| Crystal | Symmetry | Functional | Remark | Result |
|---|---|---|---|---|
| GaAl3N4 | P-43m | r²SCAN | - | crystal density 4.03 g/cm³; energy above the convex hull of competing phases 20 meV/atom; cohesive energy E_c 5.46 eV per atom |
| Ti2Au3C | P-3m1 | r²SCAN | - | crystal density 12.68 g/cm³; cohesive energy E_c 5.10 eV per atom; density of states at the Fermi level 0.464 per eV per atom |
| MgV2O3 | P-3m1 | r2SCAN+U | - | crystal density 4.92 g/cm³; energy above the convex hull of competing phases 5 meV/atom |
| amorphous Ge34Se51Te15 | - | r2SCAN+rVV10 | a learned potential made the glass | volumetric mass density 4.55 g/cm³ |
| MgCdInAsSe2 | P3m1 | r²SCAN | - | crystal density 4.80 g/cm³; cohesive energy E_c 3.04 eV per atom |
| Mg2ZrO4 | P4122 | r²SCAN | - | crystal density 4.10 g/cm³; energy above the convex hull of competing phases 63 meV/atom; cohesive energy E_c 6.16 eV per atom |
| ZnSbS | Pmn21 | r²SCAN | - | crystal density 4.931 g/cm³; avg. NN distance r_NN 2.386 angstrom; cell length a 3.441 angstrom; unit-cell parameter c 5.744 angstrom; average Zn-site bond length (6 nearest neighbors) 2.759 angstrom |
| Sc3Zr2Fe2 | C2/m | r²SCAN | - | crystal density 5.08 g/cm³ |